First-principles data

PBE0 run on baddeleyite (ZrO₂), Ti_{Zr}-Si_{Zr} pair finished: association energy for Si_{Zr}¹⁺ + Ti_{Zr}⁰ -> (Si_{Zr}–Ti_{Zr})¹⁺ (> 0 is attractive) = 0.35 eV, association energy for Si_{Zr}⁰ + Ti_{Zr}⁰ -> (Si_{Zr}–Ti_{Zr})⁰ (> 0 is attractive) = 0.30 eV, association energy for Si_{Zr}⁰ + Ti_{Zr}¹⁻ -> (Si_{Zr}–Ti_{Zr})¹⁻ (> 0 is attractive) = 0.38 eV
HSE06 run on bixbyite In₂O₃, Fᵢ-Si_{In} pair (remark: Si_In–F_i(0) is lower with its parts further apart; Si_In–F_i can rearrange into a lower defect; F_i can rearrange into a lower defect) finished: association energy for Si_{In}¹⁺ + Fᵢ¹⁻ -> (Si_{In}–Fᵢ)⁰ (> 0 is attractive) = 0.57 eV
PBE0 run on o-HfO₂ in Pca2₁, Mg_{Hf}-Mg_{Hf} pair (remark: the host may rearrange around Mg_Hf–Mg_Hf(0); the host may rearrange around Mg_Hf(0)) finished: association energy for Mg_{Hf}⁰ + Mg_{Hf}⁰ -> (Mg_{Hf}–Mg_{Hf})⁰ (> 0 is attractive) = 1.49 eV
HSE06 run on sapphire (Al₂O₃), V_{Al}-La_{Al} pair (remark: La_Al–v_Al(+2) can rearrange into a lower defect; the host may rearrange around La_Al–v_Al(+2); La_Al–v_Al can rearrange into a lower defect; the host may rearrange around v_Al(+1); v_Al can rearrange into a lower defect) finished: association energy for La_{Al}¹⁺ + V_{Al}¹⁺ -> (La_{Al}–V_{Al})²⁺ (> 0 is attractive) = 1.72 eV
r2SCAN run on hafnon (HfSiO₄), La_{Hf}-La_{Hf} pair finished: association energy for La_{Hf}⁰ + La_{Hf}⁰ -> (La_{Hf}–La_{Hf})⁰ (> 0 is attractive) = 0.14 eV, association energy for La_{Hf}¹⁻ + La_{Hf}⁰ -> (La_{Hf}–La_{Hf})¹⁻ (> 0 is attractive) = 0.12 eV, association energy for La_{Hf}¹⁻ + La_{Hf}¹⁻ -> (La_{Hf}–La_{Hf})²⁻ (> 0 is attractive) = -0.27 eV
HSE06 run on hexagonal BN, Mg_{B}-C_{N} pair finished: association energy for C_{N}⁰ + Mg_{B}¹⁺ -> (C_{N}–Mg_{B})¹⁺ (> 0 is attractive) = 0.86 eV, association energy for C_{N}⁰ + Mg_{B}⁰ -> (C_{N}–Mg_{B})⁰ (> 0 is attractive) = 1.07 eV
PBE0 run on rhombohedral LaAlO3 in R-3c, Si on Al's site next to a vacancy of O finished: association energy for Si_{Al}¹⁺ + V_{O}²⁺ -> (Si_{Al}–V_{O})³⁺ (> 0 is attractive) = -0.07 eV, association energy for Si_{Al}¹⁺ + V_{O}¹⁺ -> (Si_{Al}–V_{O})²⁺ (> 0 is attractive) = -0.06 eV, association energy for Si_{Al}¹⁺ + V_{O}⁰ -> (Si_{Al}–V_{O})¹⁺ (> 0 is attractive) = 0.15 eV
HSE06 run on cubic BAs, Si_{B}-Si_{B} pair finished: association energy for Fermi energy at the valence band edge (> 0 is attractive) = -0.47 eV, association energy for Fermi energy at mid-gap (> 0 is attractive) = -0.47 eV, association energy for Fermi energy at the conduction band edge (> 0 is attractive) = 0.25 eV, association energy for neutral defects (> 0 is attractive) = 0.25 eV